Q: What does DFT (r2SCAN) give for La2Al3Ge [P-6m2, no. 187]?
A: The ε″ (interband, 3 eV) is 13 and the ε″ (interband, 5 eV) is 9.5.

Q: What does DFT (r2SCAN) give for SrMgAg4Zn2 [R-3m, no. 166]?
A: The ε″ (interband, 0.5 eV) is 60, the ε″ (interband, 0.75 eV) is 31, the ε″ (interband, 1 eV) is 19, the ε″ (interband, 1.25 eV) is 19, the ε″ (interband, 1.5 eV) is 12 and the ε″ (interband, 2 eV) is 7.3.

Q: What does r2SCAN+rVV10 give for La3SbN [P63/mmc, no. 194]?
A: The ε″ (interband, 3 eV) is 8.6 and the ε″ (interband, 5 eV) is 10.

Task: estimate the DFT (r2SCAN) result for Au4In3 [I4/mmm, no. 139].
Answer: ε″ (interband, 3 eV) 9.4 and ε″ (interband, 5 eV) 3.7

Q: What does DFT (r2SCAN) give for CeRu2Ge2 [I4/mmm]?
A: The ε″ (interband, 0.5 eV) is 38, the ε″ (interband, 0.75 eV) is 39, the ε″ (interband, 1 eV) is 35, the ε″ (interband, 1.25 eV) is 19, the ε″ (interband, 1.5 eV) is 18 and the ε″ (interband, 2 eV) is 19.

Q: What does DFT (r2SCAN) give for Zn5Ga6Al [C2/m, no. 12]?
A: The ε″ (interband, 0.5 eV) is 59, the ε″ (interband, 0.75 eV) is 38, the ε″ (interband, 1 eV) is 29, the ε″ (interband, 1.25 eV) is 34, the ε″ (interband, 1.5 eV) is 36 and the ε″ (interband, 2 eV) is 28.

Task: estimate the DFT (r2SCAN) result for Hf2ZrIr [Cmcm, no. 63].
Answer: ε″ (interband, 3 eV) 15 and ε″ (interband, 5 eV) 11

Task: estimate the DFT (r2SCAN) result for Hf4Zr5 [I4/mmm, no. 139].
Answer: ε″ (interband, 3 eV) 14 and ε″ (interband, 5 eV) 8.4

Task: estimate the DFT (r2SCAN) result for Co4Pt [I4/m, no. 87].
Answer: ε″ (interband, 3 eV) 16 and ε″ (interband, 5 eV) 5.9

Q: What does DFT (r2SCAN) give for Cu2AgAl2 [P4/mbm, no. 127]?
A: The ε″ (interband, 0.5 eV) is 49, the ε″ (interband, 0.75 eV) is 57, the ε″ (interband, 1 eV) is 39, the ε″ (interband, 1.25 eV) is 40, the ε″ (interband, 1.5 eV) is 46 and the ε″ (interband, 2 eV) is 37.

Task: estimate the DFT (r2SCAN) result for YPd4Ga6 [P-6m2, no. 187].
Answer: ε″ (interband, 3 eV) 8.7 and ε″ (interband, 5 eV) 7.0

Task: estimate the DFT (r2SCAN) result for Ti4GeC2S [P-6m2, no. 187].
Answer: ε″ (interband, 3 eV) 12 and ε″ (interband, 5 eV) 12